Within PET-OMAD-S (machine-learned potential), Ca1 Ge1 Zn1 (P6_3/mmc) is found to have a unit cell volume of 125.6 Å³ and a number of formula units Z of 2.
Within EAM (force field), Ag2 Ti1 (P4/nmm) is found to have a unit cell volume (Z = 2) of 105.0 Å³ and a volume per atom of 17.50 Å³.
Within PET-OMat-S (machine-learned potential), Lu1 O8 V2 Y1 (I-4) is found to have a unit cell volume of 284.8 Å³ and a number of formula units Z of 2.
La2 O5 V1 (P2_1) was studied in r2SCAN+U, where its unit cell volume (Z = 4) equals 408.0 Å³ and its volume per atom equals 12.75 Å³.
Within PBEsol, YInS3 (R3c) is found to have a unit cell volume (hexagonal axes, 30 atoms) of 701.8 Å³ and a volume per atom of 23.39 Å³.
As1 I6 P1 (R3) was studied in PET-OMAD-S+D3(BJ) (machine-learned potential), where its unit cell volume (hexagonal axes, 24 atoms) equals 764.0 Å³.
TaMo4C (P4mm) was studied in r2SCAN, where its unit cell volume equals 681.6 Å³ and its number of formula units Z equals 8.
Ga1 Mg1 Pd6 (P4/mmm) was studied in PBEsol, where its unit cell volume equals 117.0 Å³ and its number of formula units Z equals 1.
CaCoNiAs2 (I-4m2) was studied in r2SCAN, where its unit cell volume equals 163.4 Å³ and its number of atoms in the cell equals 10.
MnCo2Sn3 (Cmmm) was studied in r2SCAN, where its unit cell volume equals 214.4 Å³ and its number of atoms in the cell equals 12.
Co1 Hf1 Zn1 (Cmcm) was studied in r2SCAN, where its unit cell volume equals 177.7 Å³ and its number of atoms in the cell equals 12.
Ba1 Ga2 Ge2 Sr1 (P4mm) was studied in HSE06, where its unit cell volume equals 166.3 Å³ and its number of formula units Z equals 1.
Within rev-vdW-DF2, L12 TaRh3 (Pm-3m) is found to have a unit cell volume (4 atoms) of 58.33 Å³ and a volume per atom of 14.58 Å³.
Cr1 O5 V2 (Cc) was studied in r2SCAN, where its unit cell volume (Z = 4) equals 321.3 Å³ and its volume per atom equals 10.04 Å³.
Within PBEsol, C1 Mo3 N1 Ru1 (C2) is found to have a unit cell volume of 140.9 Å³ and a number of atoms in the cell of 12.
Ge1 Pt10 Si1 (P-1) was studied in PBEsol (remark: doubtful: it relaxed to a cell whose proportions differ from the given one's by over 8%), where its unit cell volume equals 179.7 Å³, its number of atoms in the cell equals 12 and its volume per atom equals 14.97 Å³.
Within r2SCAN, Ca1 La1 Ru4 Si4 (P4/mmm) is found to have a unit cell volume of 173.9 Å³ and a number of formula units Z of 1.
Within HSE06, Cs1 La2 O4 Rb1 (P-6m2) is found to have a unit cell volume of 163.1 Å³ and a number of atoms in the cell of 8.
Within r2SCAN+rVV10, C4H8N3O3P (P2_1) is found to have a unit cell volume of 348.5 Å³ and a number of atoms in the cell of 38.
Within MACE-MPA-0 (machine-learned potential), Al (P6/mmm) is found to have a unit cell volume of 50.55 Å³ and a number of atoms in the cell of 3.
Within r2SCAN+rVV10, Ca1 Cl8 H32 Mn1 N16 Zn2 (P2/m) is found to have a unit cell volume (60 atoms) of 582.0 Å³.
Within BEEF-vdW, Cr1 Fe1 V4 (P4/mmm) is found to have a unit cell volume (Z = 1) of 74.94 Å³.
Within HSE12s, Li1 Pt1 V1 Zn1 (F-43m) is found to have a unit cell volume (Z = 4) of 212.2 Å³.
Co1 Fe1 Ti1 (Imma) was studied in r2SCAN, where its unit cell volume (12 atoms) equals 155.3 Å³.
Cl1 K3 O1 (Pnma) was studied in r2SCAN+rVV10, where its unit cell volume (20 atoms) equals 522.6 Å³.
AgSr2CuO4 (P4/mmm) was studied in r2SCAN, where its unit cell volume equals 111.8 Å³ and its number of formula units Z equals 1.
Mo1 Pt1 Se3 Te1 (P3m1) was studied in PBE+D3(BJ), where its unit cell volume equals 125.9 Å³ and its number of atoms in the cell equals 6.
Within LDA, S1 Sn1 (P2_1/m) is found to have a unit cell volume of 91.32 Å³, a number of formula units Z of 2 and a volume per atom of 22.83 Å³.
Within r2SCAN, Cs1 Fe2 Sc4 Te2 (P4/mmm) is found to have a unit cell volume (9 atoms) of 243.0 Å³.
Within PET-OMat-S (machine-learned potential), Cr1 Cu1 K1 N2 (P-4m2) is found to have a unit cell volume (Z = 1) of 77.16 Å³ and a volume per atom of 15.43 Å³.
Mg1 Se4 Si1 Tl2 (I-42m) was studied in PBEsol, where its unit cell volume (Z = 2) equals 410.0 Å³ and its volume per atom equals 25.62 Å³.
Ba-I was studied in r2SCAN, where its unit cell volume equals 130.2 Å³, its number of atoms in the cell equals 2 and its volume per atom equals 65.08 Å³.